First-principles data

formula & symmetry & system & method & remark & result \\
\hline
rhombohedral ScZrP$_{2}$ & #166 & - & HSEsol+SOC & - & electronic DOS in a window of about ±0.2 eV centered on the Fermi energy 0.331 states/eV per atom; ⟨v$_{F}$⟩ 7.273 10⁵ m/s \\
rhombohedral SnVS$_{4}$ & #160 & - & LDA & doubtful: it relaxed to a cell whose proportions differ from the given one's by over 8% & electronic DOS in a window of about ±0.2 eV centered on the Fermi energy 0.679 states/eV per atom; largest atomic spin magnetic moment 0.000 μ_B \\
rhombohedral PtP & #166 & under biaxial strain of -4.5% in the (0001) plane, other dimensions fixed & TASK & - & electronic DOS in a window of about ±0.2 eV centered on the Fermi energy 0.493 states/eV per atom; ⟨v$_{F}$⟩ 6.108 10⁵ m/s \\
AuGeSb & P3m1 & on the lattice of AuGeAs & LDA & - & electronic DOS in a window of about ±0.2 eV centered on the Fermi energy 0.369 states/eV per atom; ⟨v$_{F}$⟩ 12.23 10⁵ m/s \\
tetragonal Ti$_{3}$Ru$_{2}$Cu & #123 & uniaxially strained by +2.4% along [001], zero transverse strain & SG4 & - & electronic DOS in a window of about ±0.2 eV centered on the Fermi energy 0.702 states/eV per atom; energy relative to the unstrained structure 5.777 meV/atom; uniaxial tensile stress (negative in compression) 5.737 GPa \\
tetragonal SmFeGe & #129 & - & PBEsol & - & electronic DOS in a window of about ±0.2 eV centered on the Fermi energy 3.935 states/eV per atom; spin polarisation in the vicinity of the Fermi level 86.37 %; largest atomic spin magnetic moment 5.613 μ_B \\
tetragonal YCo$_{2}$P$_{2}$ & #139 & (100) plane strained biaxially by -2.4% & r2SCAN+SOC & - & electronic DOS in a window of about ±0.2 eV centered on the Fermi energy 0.306 states/eV per atom; largest atomic spin magnetic moment 0.810 μ_B; maximum absolute local orbital moment 0.030 μ_B \\
hexagonal V$_{5}$Ta & #189 & - & HSE06 & - & electronic DOS in a window of about ±0.2 eV centered on the Fermi energy 1.169 states/eV per atom \\